DFT results

HSE06 run on C18H28N4O8 (P-1) finished: calculated band gap Eg = 6.06 eV
r2SCAN+rVV10 run on Na3Ce3SnS8 (R-3m) finished: total magnetic moment per atom = 0.00 Bohr magnetons per atom
r²SCAN run on Cs8Sb (I4/m) finished: volumetric mass density = 2.17 g cm⁻³, decomposition energy (negative if stable) = 72 meV/atom, energy of cohesion = 1.05 eV per atom, density of states at the Fermi level = 0.71 per eV per atom
r²SCAN run on Na2YAsO4 (P2/m) finished: hole effective mass (harmonic mean over directions) = 1.033 mₑ
RS-DDH run on BeH2 (I-42d), -2.4% uniaxial strain along [100] finished: calculated minimum direct band gap = 8.160 eV
HSE06 run on K2AsBr5 (I4mm) finished: calculated smallest valence-to-conduction band separation at the same k-point = 3.60 eV, calculated E_gap with SO coupling = 3.28 eV
r2SCAN+U run on La2MnO6 (C2/c) finished: total magnetic moment per atom = 0.00 Bohr magnetons per atom
r²SCAN run on Ni2GaGe (P21) finished: ρλ along the worst axis = 16.9 ×10⁻¹⁶ Ω m²
PET-MAD-S 1.6 (machine-learned potential) run on Sc3Pd2Zn (P4/mmm) finished: C44 = 43.24 GPa, Poisson's ratio from the Hill-averaged bulk and shear moduli = 0.308, polycrystalline longitudinal sound velocity = 4.721 km/s, transverse sound velocity vt of the polycrystalline aggregate = 2.485 km/s, Debye temperature from elastic constants = 315.2 K
r²SCAN run on CaCu5-type YFe5(0001), terminated by 3 Fe, with YFe2 beneath finished: work function Φ = 4.18 eV
r²SCAN run on Nb2Fe3Pt (P63/mmc) finished: unscreened Drude plasma energy = 2.51 eV, lowest principal unscreened plasma frequency = 1.83 eV, lowest volume plasmon energy Ep = 18.13 eV, negative of the ratio of the real to the imaginary part of the permittivity at 633 nm = 0.20, opaque-surface solar absorptance α_sol = 36 %, fraction of daylight transmitted by a 10-nm-thick film = 18 %
r2SCAN+rVV10 run on ZrTiSe4 (P2/m) finished: modulus of rigidity (G) = 25 GPa, Young's modulus of elasticity = 61 GPa